Crystal, Symmetry, System, Method, Remark, Result
SrPbCdO2Br2, Cm, using the BaPbCdO2Br2 cell parameters, SevenNet-l3i5 (machine-learned potential), -, lowest optical phonon at the zone centre (negative if imaginary) 15.58 cm⁻¹
Y4AlSeS2, P2/m, -, r²SCAN, -, resistivity times mean free path along worst axis 28.9 ×10⁻¹⁶ Ω m²
K3O(NO2), I4cm, "(110) slab, O termination above K2O2N2, from the bulk band edges", r²SCAN, -, surface electron affinity 2.52 eV
Cs2MnF2Cl4, I4/mmm, -, rMS-RPBEl, doubtful, hole mass (harmonic mean over directions) 3.059 m_e
ZrPd7Sn2, I4/mmm, -, r²SCAN, -, resistivity times mean free path along worst axis 25.4 ×10⁻¹⁶ Ω m²
MoRuP2, P63/mmc, -, r²SCAN, -, plasma frequency 2.76 eV; rms Fermi velocity 3.22 ×10⁵ m/s; resistivity times mean free path 23.9 ×10⁻¹⁶ Ω m²; lowest plasma frequency 2.49 eV; highest plasma frequency 2.88 eV; resistivity times mean free path along best axis 22.0 ×10⁻¹⁶ Ω m²
Tl2Rh2SnO6, C2/m, -, r²SCAN, -, volume 14.9 Å³ per atom
Cmcm InVO4(001) on a Fm-3m CsF(110) substrate, -, -, r²SCAN+rVV10, -, work of separation 1.21 J/m²; shortest distance across 2.00 Å; interface dipole 1.84 eV
HfCrB4, Cmmm, (131) surface, GGA-PBEsol, -, work function 4.58 eV
AlB2, P6/mmm, "Zn substituting for Al, 1 in 8", r²SCAN, -, density of states within about 0.4 eV of the Fermi level 0.118 states/eV per atom
Mg5Au4, P63/mcm, -, r²SCAN, -, states at the Fermi level per eV per atom of its element (Au 5d) 0.034
monoclinic BaIrO3(100), C2/m, Ba termination above O, r²SCAN, -, outer atoms move out from slab middle (Ba) -0.32 Å